First-principles data

When BaCrO4 (space group Cmcm) is calculated with DFT (r2SCAN), the elastic stiffness C44 is 12.8 GPa, the elastic stiffness C55 is 2.5 GPa and the elastic stiffness C66 is 6.2 GPa. When Au2PdTi (space group Pmmn) is calculated with DFT (r2SCAN), the elastic stiffness C44 is 63.7 GPa, the elastic stiffness C55 is 51.5 GPa and the elastic stiffness C66 is 37.7 GPa.